First-principles data

Q: What does r²SCAN give for Mn2Ni2IrPtAl2 (space group P-4m2)?
A: The interband contribution to ε2 at 3 eV is 9.7 and the interband contribution to ε2 at 5 eV is 8.0.

Q: What does r²SCAN give for CoInSn (space group F-43m)?
A: The average QTAIM atomic volume of Co is 15.4 Å^3, the average QTAIM atomic volume of In is 19.9 Å^3 and the average QTAIM atomic volume of Sn is 22.9 Å^3.

Task: estimate the r²SCAN result for PtGeTe (space group P213) (at 600 K).
Answer: 3rd-order/2nd-order force ratio in percent for thermal displacements with classical statistics 20, percent of heat-carrying phonon scattering due to four-phonon processes 5 and coherence contribution to lattice thermal conductivity in percent 1

Q: What does r2SCAN+rVV10 give for Cs3Ce2AcTe6 (space group C2/m)?
A: The Vzz(Ac) is 7.22 ×10²¹ V/m² and the quadrupole asymmetry parameter for actinium is 0.06.

Task: estimate the r²SCAN result for Sr3Ag9Zn2 (space group Immm).
Answer: bare plasma frequency ωpl 4.29 eV, root-mean-square Fermi velocity 6.65 ×10⁵ m/s, resistivity–mean free path product (ρλ) 19.0 ×10⁻¹⁶ Ω m², lowest free-carrier plasma energy 3.76 eV, max. plasma freq. 5.12 eV and resistivity × MFP along the best axis 14.3 ×10⁻¹⁶ Ω m²

Task: estimate the r2SCAN+U result for BaLaPuO6 (space group P-31c).
Answer: Vzz(Ba) 3.97 ×10²¹ V/m², quadrupole asymmetry parameter for barium 0.00, Ba quadrupolar coupling magnitude 22.6 MHz, highest Ba NQR frequency 11.3 MHz, Vzz(La) 19.2 ×10²¹ V/m² and quadrupole asymmetry parameter for lanthanum 0.00

Q: What does r²SCAN give for a (001) slab of SrCaGe (space group Pnma) (remark: on (001), nearest to Sr)?
A: The dissociative adsorption barrier of gas-phase H2 (r2SCAN) is 0.032 eV.

Q: What does r2SCAN+rVV10 give for ordered NaGa0.5Al0.5Se2 (space group I-4)?
A: The E above hull is 6 meV/atom, the cohesive energy is 3.58 eV atom⁻¹ and the density is 3.71 g/cm³.

Q: What does r²SCAN give for Mg2CuAlSe4 (space group I-42m)?
A: The V/N is 23.8 Å³/atom.

Q: What does r²SCAN give for Y5Au2 (space group C2/c)?
A: The V/N is 28.3 Å³/atom.

Q: What does r²SCAN give for NaNiTl2F6 (space group I4/mmm)?
A: The V/N is 14.5 Å³/atom.

Q: What does PBEsol give for BeZn3S4 (space group P-43m)?
A: The static εr is 8.7.

Q: What does r²SCAN give for AuRhS2 (space group R-3m) (at 300 K)?
A: The κL ∥ a (within one 100 nm grain) is 14 W/m-K, the grain-interior phonon thermal conductivity parallel to b at 100 nm grain size is 14 W/m-K and the κL along c in a single 100 nm grain is 12 W/m-K.

Task: estimate the r²SCAN result for Sc8Ge3PSe4 (space group R-3m).
Answer: unscreened Drude ħω_p 2.93 eV, minimum Drude plasma frequency over polarization directions 2.82 eV, lowest bulk plasmon energy 17.60 eV, solar absorptivity of the opaque material 59 %, T_vis of a 10 nm film 36 % and bandwidth of hyperbolic dispersion 0.00 eV

Q: What does r2SCAN+rVV10 give for HgGeS (space group Pmmn) (remark: only rough, in a semimetal)?
A: The principal plasma energy ratio ħω_p,mid/ħω_p,max is 0.80.

Q: What does r²SCAN give for RuPd3As2 (space group Ibam)?
A: The V/N is 15.9 Å³/atom.